Calculated properties

[a dielectric-dependent hybrid+SOC] β-In0.5Ga1.5O3–β-Al0.25In0.25Ga1.5O3 heterointerface, coherently strained to (001)-oriented β-Al0.25In0.25Ga1.5O3: barrier height for electrons going from β-In0.5Ga1.5O3 to β-Al0.25In0.25Ga1.5O3 = 0.294 eV, calculated Eg(β-In0.5Ga1.5O3) = 4.58 eV, calculated Eg(β-Al0.25In0.25Ga1.5O3) = 4.93 eV
[r2SCAN] Ti5Cu3 in P4/mmm: calculated band gap Eg = 0.00 eV
[r2SCAN+rVV10] La6SiBi2Te3 in C2/m: occupied Te 5p band center relative to the Fermi level = -3.69 eV
[r2SCAN] (011)-oriented AgTaS3 surface in Cmcm, outermost layer a half-occupied layer of S, subsurface S: direction-averaged surface stress (tensile positive) = 1.6 N/m
[r2SCAN] WRu5 in Amm2: ε2 at 3 eV excluding the intraband (Drude) term = 33, ε2 at 5 eV excluding the intraband (Drude) term = 12
[HSE06] cubic Sc2O3, H(i)-V(Sc) pair (remark: the host may rearrange around v_Sc–H_i(+1)): E_bind ((V(Sc)–H(i))• formed from V(Sc)× + H(i)•, isolated defects minus complex) = 1.13 eV
[HSE06] wurtzite AlN, Be(Al)-Be(Al) pair: E_bind (Fermi level in the middle of the gap, isolated defects minus complex) = -0.60 eV, E_bind (Fermi level at the conduction band minimum, isolated defects minus complex) = -0.60 eV, E_bind (neutral pair from neutral constituents, isolated defects minus complex) = 0.15 eV
[r2SCAN+rVV10] Ta2VTe2Se4 in P3m1: Ta-projected spin moment magnitude from a calculation with spin-orbit coupling = 0.32 Bohr magnetons, V-projected spin moment magnitude from a calculation with spin-orbit coupling = 1.18 Bohr magnetons, total spin moment M_spin with spin–orbit coupling (SOC) = 2.26 μB per formula unit
[r2SCAN] K2YSbTe4 in P2/m: calculated band gap Eg = 1.48 eV
[r2SCAN] Na2Rh2GeSe6 in C2/m: mean atomic volume = 22.4 Å³/atom
[r2SCAN shifted to the HSE06 gap] CsRbMgPb in P2_1/m: calculated absorption onset energy minus bandgap = 0.38 eV, direct optical absorption onset E_onset at 10 μm⁻¹ = 1.37 eV, direct contribution to the absorption coefficient at 589 nm = 69 per μm, maximum theoretical PV efficiency for a 0.5-micrometer-thick absorber (direct absorption only) = 4.1 %
[r2SCAN] Sr2RhPuO6 in P2_1/c: magnetization = 0.26 T
[r2SCAN] NaPb2NdTi4O12 in Pm: ρ = 6.69 g/cm^3, energy above the convex hull of competing phases = 16 meV atom⁻¹
[r2SCAN+rVV10] Ta22.6Nb3.5Hf2.9O71 glass (remark: a learned potential made the glass): dielectric constant (electronic part) = 4.24, ε(0) = 19.5
[r2SCAN] NiCu4Al5 in C2/m: wavelength of the dip in reflectivity = 600 nm, R_min at the reflectivity dip = 46 %
[r2SCAN+U] FeV2(PO4)3 in P-1: elastic stiffness constant C24 = -10.2 GPa, elastic stiffness constant C25 = -1.7 GPa, elastic stiffness constant C26 = -23.4 GPa, elastic stiffness constant C34 = -8.9 GPa, elastic stiffness constant C35 = -16.1 GPa, elastic stiffness constant C36 = -4.8 GPa
[r2SCAN] HfZnAl in P6_3/mmc: calculated band gap Eg = 0.00 eV
[r2SCAN] CaRuIrAs2 in I-4m2: PDOS(EF) of calcium 3d orbitals per eV per atom of Ca = 0.32, PDOS(EF) of ruthenium 4d orbitals per eV per atom of Ru = 0.46, PDOS(EF) of iridium 5d orbitals per eV per atom of Ir = 0.26, PDOS(EF) of arsenic 4s orbitals per eV per atom of As = 0.039, PDOS(EF) of arsenic 4p orbitals per eV per atom of As = 0.23
[r2SCAN] La4O4S3 in Amm2 (remark: signs depend on the cell's orientation): piezoelectric coefficient e15 = 0.52 C/m², piezoelectric coefficient e24 = -0.12 C/m², piezoelectric coefficient e31 = 0.07 C/m², piezoelectric coefficient e32 = -0.08 C/m², piezoelectric coefficient e33 = 0.00 C/m²
[r2SCAN] Hf4GaAlC2 in P-6m2: ε2 at 3 eV excluding the intraband (Drude) term = 14, ε2 at 5 eV excluding the intraband (Drude) term = 8.6
[r2SCAN+U] ErCrO4 in I4_122: electric field gradient Vzz at Cr = 10.7 ×10²¹ V/m², chromium electric field gradient (EFG) asymmetry parameter = 0.36, absolute value of eQV_zz/h at the chromium nucleus = 38.8 MHz, highest nuclear quadrupole resonance frequency of chromium = 19.8 MHz, electric field gradient Vzz at O = -4.20 ×10²¹ V/m², oxygen electric field gradient (EFG) asymmetry parameter = 0.99
[r2SCAN+rVV10 shifted to the HSE06 gap] C14H10N4O6Zn in P-1: principal refractive index at 589 nm (49° from a) = 1.47, refractive index at 589 nm at 37° to the c axis = 1.80, principal refractive index at 589 nm (42° from a) = 2.05
[r2SCAN] BaAu5In2 in Immm: ε2 at 3 eV excluding the intraband (Drude) term = 6.1, ε2 at 5 eV excluding the intraband (Drude) term = 4.8
[PET-OMat-S (machine-learned potential)] Cu2HfZr2S8 in C2/m: shear modulus (VRH average) = 29.13 GPa, Young's modulus (Voigt–Reuss–Hill average) = 75.17 GPa, Hill-averaged Poisson ratio = 0.290, polycrystalline longitudinal sound velocity = 4.611 km s⁻¹, vt (polycrystal) = 2.506 km s⁻¹, Debye temperature from elastic wave velocities = 304.1 K
[GFN1-xTB (tight binding)] InGa3AlN5 in R3m: min. optical phonon freq. at Γ (imag. as negative) = 53.92 cm^-1
[HSE06] BaBiAuSe3 in P2_1/m: calculated band gap Eg = 1.23 eV
[r2SCAN] Pd6TeSe in Amm2: calculated band gap Eg = 0.00 eV
[r2SCAN+rVV10] C12H4Cl8CrN2 in C2/c: electron effective mass along a direction 2° from [001] = 2.8 m₀, electron effective mass along b = 16 m₀, electron eff. mass (2° off the (100) normal) = 16 m₀
[r2SCAN] Ti2Co3Sn2 in R3m: bulk modulus B = 150 GPa
[r2SCAN+U] PbFeCr2F8 in P-1: mean Bader charge on lead atoms = 1.63 e, mean Bader charge on iron atoms = 1.62 e, mean Bader charge on chromium atoms = 1.58 e, mean Bader charge on fluorine atoms = -0.80 e
[HSE06] LaYCuZn in P4mm: min. optical phonon freq. at Γ (imag. as negative) = 76.45 cm^-1
[HSE06] LaY2Sc3O9 in Cm: ρ = 5.121 g/cm^3, mean distance to the closest neighbouring atom = 2.134 Å, unit-cell parameter a = 13.66 Å, unit cell dimension b = 3.379 Å, cell parameter along the c axis = 8.488 Å, ∠(a, c) of the conventional cell = 99.69 °